Simulation summary

formula	space group	theory	result
orthorhombic Al1 Co8 Nb1 Ti2	Fmmm	DFT (PBEsol)	volume of the unit cell (96 atoms) 1107 Å³
tetragonal Al1 Ba1 F1 Ge1	P4/nmm	DFT (PBEsol)	volume of the unit cell (Z = 2) 172.6 Å³